Simulation summary

At the PBEsol level, the (10-10) surface of LiLaAg2P2 in P-3m1 (14.8 Å film) shows a CBM depth below vacuum of 4.5 eV.

According to PBEsol+U, a neutral Ba vacancy in Ba2CuWO6 in I4/mmm (30-atom cell) (remark: doubtful: the run may have ended in a false, metastable or unconverged electronic or spin state) has a total spin moment per cell of 0.002 μ_B and a largest atomic spin magnetic moment of 0.000 μ_B.

At the r2SCAN with HSE06 band edges level, a vacant antimony site in BiSnSbO<sub>6</sub> in P-31c (in the growth that favours it most) shows an E<sub>form</sub> at the VBM (q = -5) of 13.85 eV.

At the r2SCAN+rVV10 level, CsNdTe2 in R-3m shows an average frequency weighted by the Cs partial VDOS of 58 cm^-1, an average frequency weighted by the Nd partial VDOS of 96 cm^-1 and an average frequency weighted by the Te partial VDOS of 91 cm^-1.

At the DD-RSH-CAM level, Mg on Y's site in La3YO6 in R-3 (site 3a at 0 0 0) shows a transition level ε(+1/-1) measured from the VBM of 2.05 eV and a transition level ε(+1/-1) measured down from the CBM of 4.65 eV.

According to HSE06, Sc4SbAs3O12 in R3m (remark: doubtful) has an orientationally averaged effective hole mass (harmonic average) of 2.869 mₑ.

At the vdW-DF-cx level, D022 NbNi<sub>3</sub> (+1% uniaxial strain along [110]) (remark: without LO-TO splitting) shows an ω<sub>max</sub>(Γ) of 281 cm^-1.

According to r2SCAN+U, Tl<sub>2</sub>WF<sub>7</sub> in Cc has a shortest W–F distance of 1.94 Å and a shortest Tl–F distance of 2.72 Å.

According to r2SCAN, the niobium ruthenium zinc boride Nb5Ru10ZnB4 in P4/m, No. 83 has an intensity reflection coefficient at 450 nm of 57 %, an intensity reflection coefficient at 550 nm of 56 %, an intensity reflection coefficient at 633 nm of 56 % and an intensity reflection coefficient at 650 nm of 56 %.

According to r2SCAN + spin-orbit coupling, electrons in the conduction band of Ba<sub>4</sub>Sn<sub>3</sub>O<sub>10</sub> in I4/mmm has a S at carrier concentration 1e+18 cm⁻³ and T = 300 K of -367 μV K⁻¹, a S at carrier concentration 1e+19 cm⁻³ and T = 300 K of -182 μV K⁻¹ and a S at carrier concentration 1e+20 cm⁻³ and T = 300 K of -54 μV K⁻¹.

According to PBEsol, BaAuIn<sub>2</sub>Si in I4mm has an average volume per atom of 24 Å^3/atom.

At the r2SCAN level, a random solid solution of PbZr<sub>0.25</sub>Hf<sub>0.75</sub>O<sub>3</sub> in Pbam shows an enthalpy of formation of -2.7 eV per atom.